Calculated properties

According to r2SCAN+rVV10, C5H12BrNO (space group P21/m) has a calculated min. direct gap of 5.52 eV.
According to r2SCAN+rVV10, a chromium (110) coating on C-terminated tungsten carbide-type molybdenum monocarbide (0001) has a W<sub>sep</sub> of 7.35 J/m², a min(W<sub>sep</sub>, 2γ_metal) of 6.27 J/m², a Young contact angle θ<sub>Y</sub> of 0 ° and an interface spacing of 1.26 Å.
According to r2SCAN, orthorhombic ScZr<sub>2</sub>Bi (space group Cmcm) has a single-crystal elastic constant C44 of 32.3 GPa, a single-crystal elastic constant C55 of 66.4 GPa and a single-crystal elastic constant C66 of 33.6 GPa.
According to r2SCAN, PbBi2Ta2O9 (space group Cmcm) has a ρ of 9.74 g cm⁻³.
At the r2SCAN level, tetragonal Ni<sub>3</sub>Pt (space group I4/mmm) shows an electronic DOS at the Fermi energy of 1.24 per eV per atom.
According to r2SCAN+rVV10, C10H15N5O2 (space group P-1) has a single-crystal elastic constant C24 of -2.2 GPa, a single-crystal elastic constant C25 of 1.7 GPa, a single-crystal elastic constant C26 of 2.9 GPa, a single-crystal elastic constant C34 of -2.2 GPa, a single-crystal elastic constant C35 of 4.8 GPa and a single-crystal elastic constant C36 of -0.3 GPa.
At the r2SCAN with HSE06 band edges level, As vacancy in LaAs2 (space group Cc) (site 4a at 0.2 0.38 0.1, in the growth that favours it most) (remark: further charges may be stable) shows an E<sub>form</sub> (E<sub>F</sub> at midgap) of 1.50 eV.
According to r2SCAN, rhombohedral InGa<sub>3</sub>As<sub>2</sub>Sb<sub>2</sub> (space group R3m) (biaxial ε<sub>∥</sub> = +1.5%, (11-20) plane) (remark: without LO-TO splitting) has a maximum zone-center phonon frequency (no LO-TO splitting) of 245 cm^-1.
At the HSE06 level, monoclinic K<sub>2</sub>Ca<sub>3</sub>Br<sub>8</sub> (space group C2/m) shows a calculated energy band gap of 5.85 eV.
At the HSE06 level, rhombohedral Ba<sub>2</sub>MgIrO<sub>6</sub> (space group R-3m) shows a largest atomic magnetic moment of 1.23 Bohr magnetons, a magnetic polarization J of 0.00 T and a FM stabilisation energy against the most favourable competing order of -21 meV per magnetic atom.
At the HSE06 level, cubic PtGeS (space group P2<sub>1</sub>3) shows a calculated min. direct gap of 1.92 eV, a calculated E<sub>g</sub>^SOC of 1.52 eV and a calculated smallest direct gap including spin–orbit coupling (SOC) of 1.88 eV.
At the r2SCAN level, hexagonal LaHTe (space group P-6m2) shows a bulk modulus B<sub>0</sub> of 64 GPa.
At the r2SCAN level, Sc2ZrAlN (space group P4/mmm) shows a c-axis resistivity–mean free path product of 12.81 10⁻¹⁶ Ω m².
According to r2SCAN+U, a (100) slab of tetragonal Gd<sub>2</sub>Mo<sub>2</sub>O<sub>7</sub> (space group I4<sub>1</sub>/a) (a half layer of O termination above a half layer of GdMo, a half layer of O and GdMoO<sub>3</sub>) has a mean tensile surface stress (τ<sub>11</sub> + τ<sub>22</sub>)/2 of 1.4 N/m.
At the r2SCAN level, Rh13Pt3 (space group Amm2) shows a closest Rh–Rh contact distance of 2.67 Å and a minimum rhodium–platinum bond distance d<sub>min</sub> of 2.68 Å.
At the r2SCAN level, Na2BaRuF8 (space group P2/m) shows a formation energy from the elements of -2.87 eV per atom.